Computed values

monoclinic C₅H₅BBrNO₂ [P2₁/c]
functional: r2SCAN+rVV10
calculated lowest direct bandgap: 3.73 eV

chalcopyrite copper gallium sulfide
functional: PBE0
calculated lowest direct bandgap: 2.83 eV
expt.: band gap = 2.53 eV (chalcopyrite, 298 K, direct)

monoclinic C₇H₄BrN₃O₂ [P2₁/c]
functional: HSE
calculated lowest direct bandgap: 2.56 eV
calculated electronic band gap Eg with SOC included: 2.56 eV

monoclinic RbPaCl₅ [C2/c]
functional: HSE
calculated lowest direct bandgap: 3.29 eV